Calculated properties

Pnma SrGd2O4(100) covered by P-3m1 La2O3(0001), lattice match 2 by r²SCAN+rVV10 with HSE06 band edges (remark: 4f levels left out) => valence band offset E_v(La2O3) − E_v(SrGd2O4) -0.0634 eV, conduction band offset E_c(La2O3) − E_c(SrGd2O4) 0.123 eV
monoclinic CePd2Al8 [C2/m] by r2SCAN => zz component of the Pd electric-field-gradient tensor in its principal axis system 1.55 ×10²¹ V/m², EFG asymmetry parameter η at the Pd site 0.68, magnitude of the Pd quadrupole coupling constant 24.8 MHz, highest nuclear quadrupole resonance frequency of palladium 6.92 MHz
rhombohedral BaTiO3, (10-10)-plane biaxial strain: +3% by PBEsol => total energy per atom referenced to zero strain 13.58 meV per atom, average in-plane normal stress (+ tensile, − compressive) 5.461 GPa
monoclinic Pb2PtCl6 [P21/c] by r²SCAN+rVV10 => zz component of the Pb electric-field-gradient tensor in its principal axis system 10.7 ×10²¹ V/m², EFG asymmetry parameter η at the Pb site 0.61
P2/c YTaO4(001) covered by Fm-3m Ar(110) by r²SCAN+rVV10 with HSE06 band edges => valence band offset E_v(Ar) − E_v(YTaO4) -2.78 eV, conduction band offset E_c(Ar) − E_c(YTaO4) 2.00 eV
Hf2SnSe6 [P-3m1] by r²SCAN+D3(BJ) => average volume per atom 25.6 A^3/atom
rhombohedral CuMn2NbO6 [R3] by PBEsol (remark: doubtful) => electron band mass 1.49 m_0
stannite-type Cu2CdSiTe4, Pd dopant on a Cu site, 1 out of 8 by HSE06 => calculated largest eigenvalue gap in the neighborhood of the Fermi level 0.907 eV, calculated electronic gap between occupied and empty levels 0.000 eV
GaSb, gap: G0W0, wavelength: 365, period: 100, width: 30, height: 150 by Meep, on r²SCAN+rVV10 with the gap of G₀W₀@r²SCAN => WGP extinction ratio at λ = 365 nm 35.4 dB, TM transmittance of the wire grid at 365 nm 60 %
La2SiO5 [P21/c], (10-1) surface, ending in O over 2 O by r2SCAN => surface relaxation Δz of the outer O atoms (relative to the slab center, outward positive) -0.06 Å
monoclinic Cs4As2O5 [Cm] by r²SCAN+rVV10 => average Bader charge of Cs 0.84 e, average Bader charge of As 1.60 e, average Bader charge of O -1.31 e
tetragonal MgHgCd2S4 [I-42m], La dopant on a Hg site by HSE06 => (+1/0) thermodynamic transition level above the valence band edge 2.19 eV, (+1/0) thermodynamic transition level below the conduction band edge 0.03 eV
tetragonal Sc9MgIn2 [P4/mmm] by r2SCAN => interstitial electron count per f.u. 0.30
monoclinic CH3Cl [P21/c] by HSE06+D3(BJ) => calculated energy gap 6.88 eV
monoclinic NaAuSe2 [P21/c] by r²SCAN + spin-orbit coupling (remark: The undoped crystal's own electrons and holes change the coefficient by 10 μV/K or more up to 10¹⁹ per cm³ at 900 K, and the second set's often at heavier doping and lower temperature too. Those values hang on the gap, and on giving electrons and holes the same relaxation time. r2SCAN usually makes a gap too narrow. HSE06 gives these bands a gap of 1.56 eV) => S (undoped, 600 K) -394 μV/K, S (undoped, 900 K) -301 μV/K
KAuS [Cmcm] by the Bethe-Salpeter equation (on r²SCAN's bands) => BSE binding energy of the lowest singlet exciton 0.470 eV, energy of the first bright exciton relative to the lowest singlet exciton 241 meV, energy spacing from the lowest singlet exciton (S_1) to the first nondark one 0.000 meV, singlet–triplet energy gap ΔE_ST 25.8 meV
Mn3Ni [P63/mmc] by r2SCAN => imaginary dielectric function ε_2 (interband only) at 3 eV 18, imaginary dielectric function ε_2 (interband only) at 5 eV 7.7
CsKBiF6 [P3m1] by HSE06 => lowest zone-centre optic mode frequency (negative when imaginary) -42.95 1/cm
tetragonal Zn4SSeTe2 [P-4m2] by PBEsol => average volume per atom 24.3 A^3/atom
rhombohedral Fr2NaMo3F12 [R-3m] by r²SCAN+U => zz component of the Mo electric-field-gradient tensor in its principal axis system -10.9 ×10²¹ V/m², EFG asymmetry parameter η at the Mo site 0.30, magnitude of the Mo quadrupole coupling constant 5.82 MHz, highest nuclear quadrupole resonance frequency of molybdenum 1.72 MHz
cubic VRe2Mn [Fm-3m] by r2SCAN => E_f -0.14 eV per atom
C7H9AgF4O4S2 [P-1] by r²SCAN+rVV10 => C24 0.1 GPa, C25 -3.5 GPa, C26 0.8 GPa, C34 0.4 GPa, C35 0.8 GPa, C36 0.4 GPa
rhombohedral TlSbTeSe [R3m] by r²SCAN+rVV10 => Tl-projected mean phonon frequency 44 1/cm, Sb-projected mean phonon frequency 81 1/cm, Te-projected mean phonon frequency 91 1/cm, Se-projected mean phonon frequency 100 1/cm
CsCl-type TlCl by PBEsol => frequency of the highest optical mode at Γ with LO–TO splitting 160 1/cm, LO(Γ) frequency 160 1/cm; vs experiment: zone-centre LO phonon = 158 cm⁻¹ (infrared reflectivity oscillator fit)
triclinic BaCu2Sb2Se6 [P-1], neutral Se-site vacancy (next to 1 Cu and 2 Sb), 33-atom supercell, elemental reference states by r2SCAN => energy of formation 1.05 eV
orthorhombic CdCoF5 [Immm], (001)-layered antiferromagnetic order by HSE06 => maximum spin magnetic moment on a single atom 3.338 μB, ΔE vs. the FM-initialized calculation -2.77 meV per Co atom
cassiterite (SnO2) by r²SCANh => calculated energy gap 2.79 eV; vs experiment: band gap = 3.6 eV (tetragonal)
rhombohedral LiCa2Rh3 [R-3m] by r2SCAN => number of 4d electrons per rhodium atom in filled states 8.6, normalized first moment of the occupied Rh 4d projected density of states about E_F -2.23 eV
Heusler ScPd2In [Fm-3m] by r2SCAN => lowest zone-centre optic mode frequency (negative when imaginary) 93.17 1/cm
CuAlTeSe [Cc], (11-1) surface, ending in Cu over Se, from the bulk band edges by r2SCAN => E_vac − E_VBM 5.06 eV
Sr3Ir4Ga4 [I-42m], Ge substituting for Ga, 1 in 12 by r2SCAN => near-Fermi-level density of states (DOS, window half-width ≈ 0.4 eV) 0.515 states/eV per atom
monoclinic Zr3RuGa3 [C2/m] by r2SCAN => average volume per atom 18.4 A^3/atom